Calculated properties

ordered Mg1.5Zn3.5Au2 (No. 12) / r2SCAN / formation energy relative to the convex hull: 24 meV atom⁻¹ / atomization energy per atom: 2.38 eV atom⁻¹ / total density of states (TDOS) at EF: 0.23 per eV per atom / bare Sommerfeld coefficient: 3.85 mJ/(mol K²) / mass density: 9.56 g/cm^3 / heat of formation with spin-orbit effects included: -0.309 eV atom⁻¹
As1 La6 Se5 (No. 12) / r2SCAN+rVV10 / formation energy relative to the convex hull: 0.0 meV atom⁻¹ / atomization energy per atom: 5.72 eV atom⁻¹ / total density of states (TDOS) at EF: 0.54 per eV per atom / bare Sommerfeld coefficient: 15.2 mJ/(mol K²) / mass density: 6.37 g/cm^3
Au1 Sn1 Te1 (No. 156) / r2SCAN+rVV10 / formation energy relative to the convex hull: 28 meV atom⁻¹ / atomization energy per atom: 3.43 eV atom⁻¹ / total density of states (TDOS) at EF: 0.37 per eV per atom / bare Sommerfeld coefficient: 2.61 mJ/(mol K²) / mass density: 9.73 g/cm^3 / heat of formation with spin-orbit effects included: -0.163 eV atom⁻¹
B2 Ir2 Sr1 (No. 70) / r2SCAN / formation energy relative to the convex hull: 0.0 meV atom⁻¹ / atomization energy per atom: 6.41 eV atom⁻¹ / total density of states (TDOS) at EF: 0.17 per eV per atom / bare Sommerfeld coefficient: 1.95 mJ/(mol K²) / mass density: 10.72 g/cm^3 / heat of formation with spin-orbit effects included: -0.709 eV atom⁻¹